{"compound": "CaF₇V", "space_group": "No. 11", "method": "r2SCAN + SOC", "spin splitting of the valence band [meV]": 0.00, "valence-band spin-splitting coefficient α [eV Å]": 0.00, "spin splitting of the conduction band [meV]": 0.00, "spin-splitting strength α in the conduction band [eV Å]": 0.00}